We ran r2SCAN on GaInZnO4 (R3m) and found that its highest thickness-shear piezoelectric coupling K² is 2.8 %, its maximum effective transverse piezoelectric coefficient e31,f is 0.59 C/m² and its maximum thin-film energy harvesting figure of merit is 3.0 GPa.
When InYGeS4 (P21) is calculated with r²SCAN+rVV10 and r²SCAN, the highest thickness-shear piezoelectric coupling K² is 1.5 %, the maximum effective transverse piezoelectric coefficient e31,f is 0.35 C/m² and the maximum thin-film energy harvesting figure of merit is 0.75 GPa.
When SrAg2SiSeS3 (P1) is calculated with r2SCAN, the highest thickness-shear piezoelectric coupling K² is 4.2 %, the maximum effective transverse piezoelectric coefficient e31,f is 0.40 C/m² and the maximum thin-film energy harvesting figure of merit is 1.3 GPa.
We ran r2SCAN on CdAsP (I212121) and found that its highest thickness-shear piezoelectric coupling K² is 1.4 %, its maximum effective transverse piezoelectric coefficient e31,f is 0.45 C/m² and its maximum thin-film energy harvesting figure of merit is 1.4 GPa.
We ran r²SCAN+U and PBEsol+U on h-FeTmO3 and found that its highest thickness-shear piezoelectric coupling K² is 0.0 %, its maximum effective transverse piezoelectric coefficient e31,f is 0.10 C/m² and its maximum thin-film energy harvesting figure of merit is 0.08 GPa.
We ran r²SCAN+rVV10 and r²SCAN on ordered GeTe0.875Se0.125 (R3m) and found that its highest thickness-shear piezoelectric coupling K² is 28.5 %, its maximum effective transverse piezoelectric coefficient e31,f is 3.37 C/m² and its maximum thin-film energy harvesting figure of merit is 10.5 GPa.
When AlGaS3 (Cc) is calculated with r2SCAN, the highest thickness-shear piezoelectric coupling K² is 1.4 %, the maximum effective transverse piezoelectric coefficient e31,f is 0.27 C/m² and the maximum thin-film energy harvesting figure of merit is 0.77 GPa.
When CoNa6Se4 (P63mc) is calculated with r²SCAN and HSE06, the highest thickness-shear piezoelectric coupling K² is 6.5 %, the maximum effective transverse piezoelectric coefficient e31,f is 0.36 C/m² and the maximum thin-film energy harvesting figure of merit is 1.6 GPa.
We ran r²SCAN+U and HSE06 on SnFeSbO6 (P42nm) and found that its highest thickness-shear piezoelectric coupling K² is 0.0 %, its maximum effective transverse piezoelectric coefficient e31,f is 0.04 C/m² and its maximum thin-film energy harvesting figure of merit is 0.02 GPa.
We ran r²SCAN+rVV10 and r²SCAN on MoTeSe (R3m) and found that its highest thickness-shear piezoelectric coupling K² is 3.4 %, its maximum effective transverse piezoelectric coefficient e31,f is 0.75 C/m² and its maximum thin-film energy harvesting figure of merit is 3.3 GPa.
When AgYSeS (P21) is calculated with r2SCAN, the highest thickness-shear piezoelectric coupling K² is 0.8 %, the maximum effective transverse piezoelectric coefficient e31,f is 0.38 C/m² and the maximum thin-film energy harvesting figure of merit is 0.98 GPa.
We ran r2SCAN on ZnLa6Ge2S14 (P3) and found that its highest thickness-shear piezoelectric coupling K² is 4.9 %, its maximum effective transverse piezoelectric coefficient e31,f is 0.75 C/m² and its maximum thin-film energy harvesting figure of merit is 2.1 GPa.
We ran r2SCAN on monoclinic Ti3Bi4O12 and found that its highest thickness-shear piezoelectric coupling K² is 35.2 %, its maximum effective transverse piezoelectric coefficient e31,f is 3.90 C/m² and its maximum thin-film energy harvesting figure of merit is 20.7 GPa.
We ran r²SCAN+rVV10 and r²SCAN on Ag2CdSiSe3S (Cm) and found that its highest thickness-shear piezoelectric coupling K² is 5.3 %, its maximum effective transverse piezoelectric coefficient e31,f is 0.39 C/m² and its maximum thin-film energy harvesting figure of merit is 1.7 GPa.
We ran r2SCAN on Al2Ga3P3S3 (Pmm2) and found that its highest thickness-shear piezoelectric coupling K² is 1.8 %, its maximum effective transverse piezoelectric coefficient e31,f is 0.23 C/m² and its maximum thin-film energy harvesting figure of merit is 0.67 GPa.
We ran r2SCAN on AlCuSiSe4 (I-4) and found that its highest thickness-shear piezoelectric coupling K² is 0.3 %, its maximum effective transverse piezoelectric coefficient e31,f is 0.12 C/m² and its maximum thin-film energy harvesting figure of merit is 0.18 GPa.